At the r2SCAN shifted to the HSE06 gap level, Cs3F6Ru (C2/m, No. 12) shows a direct absorption onset at α = 1 μm⁻¹ of 2.81 eV, a calculated absorption edge offset above Eg of 0.04 eV, a direct absorption onset at α = 10 μm⁻¹ of 7.25 eV, an α at 589 nm (direct transitions only) of 0.00 per μm and an ideal solar cell efficiency for a 0.5 μm thick absorber with direct absorption only of 1.1 %.
According to r2SCAN+rVV10 shifted to the HSE06 gap, C28H28N4O2S2 (P-1, No. 2) has a direct absorption onset at α = 1 μm⁻¹ of 3.10 eV, a calculated absorption edge offset above Eg of 0.00 eV, a direct absorption onset at α = 10 μm⁻¹ of 3.63 eV, an α at 589 nm (direct transitions only) of 0.00 per μm and an ideal solar cell efficiency for a 0.5 μm thick absorber with direct absorption only of 2.4 %.
At the r2SCAN+rVV10 shifted to the HSE06 gap level, NaAuSiH6 (P1) shows a direct absorption onset at α = 1 μm⁻¹ of 4.18 eV, a calculated absorption edge offset above Eg of 0.10 eV, a direct absorption onset at α = 10 μm⁻¹ of 4.38 eV, an α at 589 nm (direct transitions only) of 0.00 per μm and an ideal solar cell efficiency for a 0.5 μm thick absorber with direct absorption only of 0.0 %.
At the r2SCAN+rVV10 shifted to the HSE06 gap level, C13H15ClN4O3 (P1, No. 1) shows a direct absorption onset at α = 1 μm⁻¹ of 4.62 eV, a calculated absorption edge offset above Eg of 0.05 eV, a direct absorption onset at α = 10 μm⁻¹ of 4.95 eV, an α at 589 nm (direct transitions only) of 0.00 per μm and an ideal solar cell efficiency for a 0.5 μm thick absorber with direct absorption only of 0.0 %.
At the r2SCAN shifted to the HSE06 gap level, Ca2O3Zn (Immm, No. 71) shows a direct absorption onset at α = 1 μm⁻¹ of 4.77 eV, a calculated absorption edge offset above Eg of 0.32 eV, a direct absorption onset at α = 10 μm⁻¹ of 5.40 eV, an α at 589 nm (direct transitions only) of 0.00 per μm and an ideal solar cell efficiency for a 0.5 μm thick absorber with direct absorption only of 0.0 %.
At the r2SCAN+rVV10 shifted to the HSE06 gap level, C15H22O2 (C2, No. 5) shows a direct absorption onset at α = 1 μm⁻¹ of 4.58 eV, a calculated absorption edge offset above Eg of 0.10 eV, a direct absorption onset at α = 10 μm⁻¹ of 5.00 eV, an α at 589 nm (direct transitions only) of 0.00 per μm and an ideal solar cell efficiency for a 0.5 μm thick absorber with direct absorption only of 0.0 %.
At the r2SCAN shifted to the HSE06 gap level, CsMgGaF6 (Imma) shows a direct absorption onset at α = 1 μm⁻¹ of 8.49 eV, a calculated absorption edge offset above Eg of 0.31 eV, a direct absorption onset at α = 10 μm⁻¹ of 9.45 eV, an α at 589 nm (direct transitions only) of 0.00 per μm and an ideal solar cell efficiency for a 0.5 μm thick absorber with direct absorption only of 0.0 %.
At the r2SCAN+U shifted to the HSE06 gap level, LiMn3O10Ti2 (P1, No. 1) shows a direct absorption onset at α = 1 μm⁻¹ of 3.49 eV, a calculated absorption edge offset above Eg of 0.08 eV, a direct absorption onset at α = 10 μm⁻¹ of 3.52 eV, an α at 589 nm (direct transitions only) of 0.00 per μm and an ideal solar cell efficiency for a 0.5 μm thick absorber with direct absorption only of 1.3 %.
At the r2SCAN shifted to the HSE06 gap level, CsPbF3 (R3c) shows a direct absorption onset at α = 1 μm⁻¹ of 4.78 eV, a calculated absorption edge offset above Eg of 0.02 eV, a direct absorption onset at α = 10 μm⁻¹ of 5.23 eV, an α at 589 nm (direct transitions only) of 0.00 per μm and an ideal solar cell efficiency for a 0.5 μm thick absorber with direct absorption only of 0.0 %.
At the r2SCAN+rVV10 shifted to the HSE06 gap level, C8H4BrN2OTl (P21/c, No. 14) shows a direct absorption onset at α = 1 μm⁻¹ of 3.12 eV, a calculated absorption edge offset above Eg of 0.10 eV, a direct absorption onset at α = 10 μm⁻¹ of 3.32 eV, an α at 589 nm (direct transitions only) of 0.00 per μm and an ideal solar cell efficiency for a 0.5 μm thick absorber with direct absorption only of 3.1 %.
According to r2SCAN shifted to the HSE06 gap+SOC, AtSSr (C2/m, No. 12) has a direct absorption onset at α = 1 μm⁻¹ of 2.95 eV, a calculated absorption edge offset above Eg of 0.05 eV, a direct absorption onset at α = 10 μm⁻¹ of 3.13 eV, an α at 589 nm (direct transitions only) of 0.00 per μm and an ideal solar cell efficiency for a 0.5 μm thick absorber with direct absorption only of 5.1 %.
According to r2SCAN+U shifted to the HSE06 gap, CoK2O6Se2 (C2/m, No. 12) has a direct absorption onset at α = 1 μm⁻¹ of 5.66 eV, a calculated absorption edge offset above Eg of 0.80 eV, a direct absorption onset at α = 10 μm⁻¹ of 5.89 eV, an α at 589 nm (direct transitions only) of 0.00 per μm and an ideal solar cell efficiency for a 0.5 μm thick absorber with direct absorption only of 0.0 %.
At the r2SCAN+rVV10 shifted to the HSE06 gap level, C14H20O3 (P-1, No. 2) shows a direct absorption onset at α = 1 μm⁻¹ of 5.81 eV, a calculated absorption edge offset above Eg of 0.05 eV, a direct absorption onset at α = 10 μm⁻¹ of 6.13 eV, an α at 589 nm (direct transitions only) of 0.00 per μm and an ideal solar cell efficiency for a 0.5 μm thick absorber with direct absorption only of 0.0 %.
According to r2SCAN+U shifted to the HSE06 gap, LiBaCrF6 (P21/c) has a direct absorption onset at α = 1 μm⁻¹ of 6.09 eV, a calculated absorption edge offset above Eg of 0.18 eV, a direct absorption onset at α = 10 μm⁻¹ of 8.52 eV, an α at 589 nm (direct transitions only) of 0.00 per μm and an ideal solar cell efficiency for a 0.5 μm thick absorber with direct absorption only of 0.0 %.
At the r2SCAN shifted to the HSE06 gap+SOC level, Br10O4Pb9 (P4/n, No. 85) shows a direct absorption onset at α = 1 μm⁻¹ of 3.18 eV, a calculated absorption edge offset above Eg of 0.13 eV, a direct absorption onset at α = 10 μm⁻¹ of 3.45 eV, an α at 589 nm (direct transitions only) of 0.00 per μm and an ideal solar cell efficiency for a 0.5 μm thick absorber with direct absorption only of 2.9 %.
At the r2SCAN+U shifted to the HSE06 gap level, GaMnO5Sr2 (Fmmm, No. 69) shows a direct absorption onset at α = 1 μm⁻¹ of 3.29 eV, a calculated absorption edge offset above Eg of 0.34 eV, a direct absorption onset at α = 10 μm⁻¹ of 3.87 eV, an α at 589 nm (direct transitions only) of 0.00 per μm and an ideal solar cell efficiency for a 0.5 μm thick absorber with direct absorption only of 2.2 %.
According to r2SCAN shifted to the HSE06 gap, Sr3La(CN2)2F5 (Cm) has a direct absorption onset at α = 1 μm⁻¹ of 5.68 eV, a calculated absorption edge offset above Eg of 0.20 eV, a direct absorption onset at α = 10 μm⁻¹ of 5.83 eV, an α at 589 nm (direct transitions only) of 0.00 per μm and an ideal solar cell efficiency for a 0.5 μm thick absorber with direct absorption only of 0.0 %.
According to r2SCAN+rVV10 shifted to the HSE06 gap, C2H8BiGeNS4 (P21, No. 4) has a direct absorption onset at α = 1 μm⁻¹ of 3.00 eV, a calculated absorption edge offset above Eg of 0.15 eV, a direct absorption onset at α = 10 μm⁻¹ of 3.54 eV, an α at 589 nm (direct transitions only) of 0.00 per μm and an ideal solar cell efficiency for a 0.5 μm thick absorber with direct absorption only of 4.1 %.
According to r2SCAN+U+rVV10 shifted to the HSE06 gap, Br4CoRb2 (Pnma, No. 62) has a direct absorption onset at α = 1 μm⁻¹ of 4.26 eV, a calculated absorption edge offset above Eg of 0.08 eV, a direct absorption onset at α = 10 μm⁻¹ of 4.39 eV, an α at 589 nm (direct transitions only) of 0.00 per μm and an ideal solar cell efficiency for a 0.5 μm thick absorber with direct absorption only of 0.0 %.
At the r2SCAN+U shifted to the HSE06 gap level, Na4FeIn3O8 (R-3m) shows a direct absorption onset at α = 1 μm⁻¹ of 4.10 eV, a calculated absorption edge offset above Eg of 0.60 eV, a direct absorption onset at α = 10 μm⁻¹ of 4.32 eV, an α at 589 nm (direct transitions only) of 0.00 per μm and an ideal solar cell efficiency for a 0.5 μm thick absorber with direct absorption only of 0.1 %.
At the r2SCAN+rVV10 shifted to the HSE06 gap level, C7H7NO3S (P-1, No. 2) shows a direct absorption onset at α = 1 μm⁻¹ of 2.99 eV, a calculated absorption edge offset above Eg of 0.07 eV, a direct absorption onset at α = 10 μm⁻¹ of 3.06 eV, an α at 589 nm (direct transitions only) of 0.00 per μm and an ideal solar cell efficiency for a 0.5 μm thick absorber with direct absorption only of 4.0 %.
At the r2SCAN+U shifted to the HSE06 gap level, CuCrF5 (C2/c) shows a direct absorption onset at α = 1 μm⁻¹ of 4.23 eV, a calculated absorption edge offset above Eg of 0.46 eV, a direct absorption onset at α = 10 μm⁻¹ of 4.87 eV, an α at 589 nm (direct transitions only) of 0.00 per μm and an ideal solar cell efficiency for a 0.5 μm thick absorber with direct absorption only of 0.0 %.
According to r2SCAN shifted to the HSE06 gap, Ba3NaO6Sb (R-3c, No. 167) has a direct absorption onset at α = 1 μm⁻¹ of 5.07 eV, a calculated absorption edge offset above Eg of 0.38 eV, a direct absorption onset at α = 10 μm⁻¹ of 5.64 eV, an α at 589 nm (direct transitions only) of 0.00 per μm and an ideal solar cell efficiency for a 0.5 μm thick absorber with direct absorption only of 0.0 %.
According to r2SCAN+U shifted to the HSE06 gap, Br6KTl2U (R3, No. 146) has a direct absorption onset at α = 1 μm⁻¹ of 3.08 eV, a calculated absorption edge offset above Eg of 0.04 eV, a direct absorption onset at α = 10 μm⁻¹ of 3.50 eV, an α at 589 nm (direct transitions only) of 0.00 per μm and an ideal solar cell efficiency for a 0.5 μm thick absorber with direct absorption only of 3.5 %.
At the r2SCAN+U shifted to the HSE06 gap level, Mn3(SeO3)3·H2O (P-1) shows a direct absorption onset at α = 1 μm⁻¹ of 4.10 eV, a calculated absorption edge offset above Eg of 0.10 eV, a direct absorption onset at α = 10 μm⁻¹ of 5.22 eV, an α at 589 nm (direct transitions only) of 0.00 per μm and an ideal solar cell efficiency for a 0.5 μm thick absorber with direct absorption only of 0.0 %.
According to r2SCAN shifted to the HSE06 gap, AlO5ScSr2 (Ima2, No. 46) has a direct absorption onset at α = 1 μm⁻¹ of 5.48 eV, a calculated absorption edge offset above Eg of 0.57 eV, a direct absorption onset at α = 10 μm⁻¹ of 6.47 eV, an α at 589 nm (direct transitions only) of 0.00 per μm and an ideal solar cell efficiency for a 0.5 μm thick absorber with direct absorption only of 0.0 %.
At the r2SCAN+rVV10 shifted to the HSE06 gap level, Br7In4 (R-3m, No. 166) shows a direct absorption onset at α = 1 μm⁻¹ of 3.21 eV, a calculated absorption edge offset above Eg of 0.25 eV, a direct absorption onset at α = 10 μm⁻¹ of 3.53 eV, an α at 589 nm (direct transitions only) of 0.00 per μm and an ideal solar cell efficiency for a 0.5 μm thick absorber with direct absorption only of 2.7 %.
At the r2SCAN shifted to the HSE06 gap level, Ba2CaF6 (Immm) shows a direct absorption onset at α = 1 μm⁻¹ of 8.93 eV, a calculated absorption edge offset above Eg of 0.27 eV, a direct absorption onset at α = 10 μm⁻¹ of 9.57 eV, an α at 589 nm (direct transitions only) of 0.00 per μm and an ideal solar cell efficiency for a 0.5 μm thick absorber with direct absorption only of 0.0 %.
According to r2SCAN+U+rVV10 shifted to the HSE06 gap, Cl6CsVZn (C2, No. 5) has a direct absorption onset at α = 1 μm⁻¹ of 3.13 eV, a calculated absorption edge offset above Eg of 0.11 eV, an α at 589 nm (direct transitions only) of 0.00 per μm and an ideal solar cell efficiency for a 0.5 μm thick absorber with direct absorption only of 1.0 %.
At the r2SCAN shifted to the HSE06 gap level, Ac2O6Rb3Y (C2/m, No. 12) shows a direct absorption onset at α = 1 μm⁻¹ of 4.70 eV, a calculated absorption edge offset above Eg of 0.22 eV, a direct absorption onset at α = 10 μm⁻¹ of 5.22 eV, an α at 589 nm (direct transitions only) of 0.00 per μm and an ideal solar cell efficiency for a 0.5 μm thick absorber with direct absorption only of 0.0 %.
According to r2SCAN shifted to the HSE06 gap, K4Ge2O[B4O8(OH)]2 (C2/c) has a direct absorption onset at α = 1 μm⁻¹ of 6.56 eV, a calculated absorption edge offset above Eg of 0.32 eV, a direct absorption onset at α = 10 μm⁻¹ of 7.73 eV, an α at 589 nm (direct transitions only) of 0.00 per μm and an ideal solar cell efficiency for a 0.5 μm thick absorber with direct absorption only of 0.0 %.
According to r2SCAN shifted to the HSE06 gap, F6HfNaRb (P-31c, No. 163) has a direct absorption onset at α = 1 μm⁻¹ of 9.47 eV, a calculated absorption edge offset above Eg of 0.22 eV, a direct absorption onset at α = 10 μm⁻¹ of 10.10 eV, an α at 589 nm (direct transitions only) of 0.00 per μm and an ideal solar cell efficiency for a 0.5 μm thick absorber with direct absorption only of 0.0 %.